Computed values

Q: What does r²SCAN give for CuHgO2 (space group I41/a)?
A: The largest altermagnetic band splitting is 0.29 eV, the avg. altermagnetic splitting ΔE_avg is 0.083 eV and the E(lowest non-altermagnetic order) − E(lowest altermagnetic order) is 10.9 meV per magnetic atom.

Task: estimate the r²SCAN+U result for TlNiF₅ (space group C2/c).
Answer: largest altermagnetic band splitting 0.09 eV, avg. altermagnetic splitting ΔE_avg 0.016 eV and E(lowest non-altermagnetic order) − E(lowest altermagnetic order) 0.0 meV per magnetic atom